Pt3Cu4Zn (Pmmm)
functional: r2SCAN
total magnetic moment per formula unit: 0.00 μB

tetragonal ZnCd₂CaTe₄ (I4̄)
functional: HSE06+D3
total magnetic moment per formula unit: 0.00 μ_B

tetragonal Pt₆IrMn (I4/mmm)
functional: r2SCAN+rVV10
net moment: 0.00 μB/formula unit

D88 Ti₅Si₃
functional: r2SCAN
total magnetic moment: 0.00 μB/formula unit

orthorhombic HgRb₂Se₂ (Ibam)
functional: PBE
total spin moment: 0.00 μB/formula unit

orthorhombic Ni₁₂Ti₃Zr (Pnnm)
functional: r2SCAN
total spin moment: 0.00 μB/formula unit

Ba3Fe2SnO9 (P-3m1)
functional: HSE06
total magnetic moment: 8.00 μB/formula unit

orthorhombic ULu₂O₆ (Immm)
functional: HSE06
total magnetic moment per formula unit: 0.00 μB